WSc₆Sb₂ in No. 189 by r²SCAN → colour CIELAB (L*) 74, colour CIELAB (a*) 9, colour CIELAB (b*) 3, colour CIELAB (C*) 9
GdCu5 in F-43m by r²SCAN → colour CIELAB (L*) 80, colour CIELAB (a*) 4, colour CIELAB (b*) 1, colour CIELAB (C*) 4
La2Rh3PdSb4 in P-4m2 by r²SCAN → colour CIELAB (L*) 71, colour CIELAB (a*) -4, colour CIELAB (b*) 7, colour CIELAB (C*) 8
AgPd2Te4 in Fd-3m by r2SCAN+rVV10 → colour CIELAB (L*) 77, colour CIELAB (a*) -2, colour CIELAB (b*) -1, colour CIELAB (C*) 2
Cu4Zn3Al2 in P-3m1 by r²SCAN → colour CIELAB (L*) 84, colour CIELAB (a*) -1, colour CIELAB (b*) -3, colour CIELAB (C*) 3
HfNb5C6 in C2/m by r²SCAN → colour CIELAB (L*) 68, colour CIELAB (a*) 7, colour CIELAB (b*) 7, colour CIELAB (C*) 10
TiTaNbPd in F-43m by r²SCAN → colour CIELAB (L*) 87, colour CIELAB (a*) -6, colour CIELAB (b*) 4, colour CIELAB (C*) 7
Bi₂Pd₃S₂ in No. 199 by r²SCAN → colour CIELAB (L*) 76, colour CIELAB (a*) 1, colour CIELAB (b*) 0.00, colour CIELAB (C*) 1
TaSeS in P-3m1 by r2SCAN+rVV10 → colour CIELAB (L*) 61, colour CIELAB (a*) 2, colour CIELAB (b*) -3, colour CIELAB (C*) 4
Pt₄Ca₃Si₄ in No. 71 by r²SCAN → colour CIELAB (L*) 81, colour CIELAB (a*) -3, colour CIELAB (b*) 7, colour CIELAB (C*) 8
Cu₂MgY in No. 225 by r²SCAN → colour CIELAB (L*) 79, colour CIELAB (a*) 7, colour CIELAB (b*) 33, colour CIELAB (C*) 33
BaPdGa2Ge in I4mm by r²SCAN → colour CIELAB (L*) 79, colour CIELAB (a*) 2, colour CIELAB (b*) 0.00, colour CIELAB (C*) 2